CsKTl2Cl4 in I4/mmm, #139 by DFT-r2SCAN => volume of the conventional unit cell 479.4 Å³, number of formula units Z 2, volume per atom 29.96 Å³
PdOs2O6 in Immm, #71 by DFT-r2SCAN => volume of the conventional unit cell (Z = 4) 412.2 Å³, volume per atom 11.45 Å³
NaSb3O8 in P2, #3 by DFT (LDA) => volume of the conventional unit cell 137.2 Å³, number of formula units Z 1, volume per atom 11.43 Å³
Y2ZnN in Cmcm, #63 by DFT-r2SCAN => volume of the conventional unit cell (16 atoms) 300.8 Å³
KNbW2Se6 in P-62m, #189 by r2SCAN+rVV10 => volume of the conventional unit cell (Z = 1) 249.9 Å³
MgTiAu4 in Cmmm, #65 by DFT-r2SCAN => volume of the conventional unit cell (12 atoms) 204.3 Å³
Sn6TaOF15 in Cc, #9 by r2SCAN+rVV10 => volume of the conventional unit cell (92 atoms) 1507 Å³
LaYO3 in P3m1, #156 by SCAN => volume of the conventional unit cell 74.53 Å³, number of atoms in the cell 5
V3AlN in Cmcm, #63 by DFT-PBEsol => volume of the conventional unit cell (Z = 4) 235.1 Å³, volume per atom 11.76 Å³
LiLaPCl in R3m, #160 by PBE+D3(BJ) => volume of the conventional unit cell (hexagonal axes, 12 atoms) 285.8 Å³
ZrSSe in R3m, #160 by rev-vdW-DF2 => volume of the conventional unit cell (hexagonal axes) 216.0 Å³, number of atoms in the cell 9, volume per atom 23.99 Å³
FeAl in Pm-3m, #221 by PET-OMat-S (machine-learned potential) => volume of the conventional unit cell (2 atoms) 23.77 Å³
RbNa2Nb3O9 in P3c1 by r2SCAN+rVV10 => volume of the conventional unit cell 377.4 Å³, number of atoms in the cell 30
LaGaSn in P3m1 by r2SCAN+rVV10 => volume of the conventional unit cell (3 atoms) 80.28 Å³
C38-type MnAlGe by r2SCAN+rVV10 => volume of the conventional unit cell (Z = 2) 88.20 Å³
Dy3Pd2Si3 in Cmcm, #63 by DFT-PBE => volume of the conventional unit cell (Z = 4) 628.8 Å³
TiWCS2 in P3m1 by r2SCAN+rVV10 => volume of the conventional unit cell 73.50 Å³, number of formula units Z 1, volume per atom 14.70 Å³
CaFe2HfO6 in R3, #146 by MS-B86bl (remark: not the ground state) => volume of the conventional unit cell (hexagonal axes) 359.6 Å³, number of atoms in the cell 30
Ni6Au3Zn2Cu in C2/m, #12 by DFT-HSE06 (remark: doubtful: the cell isn't fully relaxed) => volume of the conventional unit cell (24 atoms) 328.5 Å³
CdHg3Zn4Se8 in P3m1, #156 by DFT-r2SCAN => volume of the conventional unit cell 414.8 Å³, number of formula units Z 1
Ba3As2Sb in P-62m by vdW-DF3-opt1 => volume of the conventional unit cell 445.8 Å³, number of atoms in the cell 12, volume per atom 37.15 Å³
LaBiO2Te in P2_1/m, #11 by MACE-MPA-0 (machine-learned potential) => volume of the conventional unit cell 236.8 Å³, number of atoms in the cell 10
B2 YZn by DFT-PBEsol => volume of the conventional unit cell (Z = 1) 43.67 Å³
hexagonal CdTe by DFT-r2SCAN => volume of the conventional unit cell 140.2 Å³, number of atoms in the cell 4
CuBS2 in I-42d, #122 by r2SCAN+rVV10 => volume of the conventional unit cell 223.0 Å³, number of atoms in the cell 16
La2PdHgSb2O2 in P-4m2 by DFT-PBEsol => volume of the conventional unit cell (Z = 1) 170.8 Å³, volume per atom 21.35 Å³
TaPt5 in Cmmm, #65 by DFT-HSE06 => volume of the conventional unit cell (12 atoms) 185.1 Å³
2H-LiNbS2 by r2SCAN+rVV10 => volume of the conventional unit cell (Z = 2) 125.4 Å³, volume per atom 15.67 Å³
alpha-CF4 by rVV10 => volume of the conventional unit cell 251.2 Å³, number of formula units Z 4, volume per atom 12.56 Å³
PdPtSeBr2 in Imm2, #44 by r2SCAN+rVV10 => volume of the conventional unit cell (Z = 2) 243.3 Å³
GeIBr2 in C2/m by r2SCAN+rVV10 => volume of the conventional unit cell 603.0 Å³, number of atoms in the cell 16, volume per atom 37.69 Å³
MoAg in Pm-3m, #221 by MACE-MPA-0 (machine-learned potential) => volume of the conventional unit cell 34.19 Å³, number of formula units Z 1